## tetragonal W₃Nb [P4/mmm, tetragonal]
DFT-PBEsol results
elastic constant C13: 189.0 GPa
elastic constant C33: 489.0 GPa
elastic constant C44: 117.4 GPa
Poisson's ratio (Hill average): 0.305
longitudinal speed of sound in a polycrystal: 5.271 km/s
transverse speed of sound in a polycrystal: 2.792 km/s

## tetragonal CuScHf [I4mm, tetragonal]
DFT-PBEsol results
elastic constant C13: 80.26 GPa
elastic constant C33: 134.6 GPa
elastic constant C44: 52.41 GPa
Drude plasma energy (mean over directions): 3.483 eV
Drude plasma energy (in the basal plane): 3.980 eV
Drude plasma energy (along c): 2.174 eV

## rhombohedral Li₂SiTeO₆ [R3, rhombohedral]
DFT-PBEsol results
elastic constant C13: 13.48 GPa
elastic constant C33: 106.5 GPa
elastic constant C44: 12.31 GPa
Poisson's ratio (Hill average): 0.302

## rhombohedral IrFe₃Sc₂ [R-3m, rhombohedral]
DFT-PBEsol results
elastic constant C13: 106.6 GPa
elastic constant C33: 294.8 GPa
elastic constant C44: 68.70 GPa
largest spin moment on one atom: 1.796 μB
Poisson's ratio (Hill average): 0.300
longitudinal speed of sound in a polycrystal: 5.281 km/s